{"compound": "K2TlAs", "space_group": "P21/m, no. 11", "method": "r2SCAN+rVV10", "mean Bader basin volume V_Bader of K [Å^3]": 24.3, "mean Bader basin volume V_Bader of Tl [Å^3]": 44.0, "mean Bader basin volume V_Bader of As [Å^3]": 45.9}
{"compound": "YAgGa", "space_group": "C2/m, no. 12", "method": "DFT-r2SCAN", "DOS at E_F [per eV per atom]": 0.43}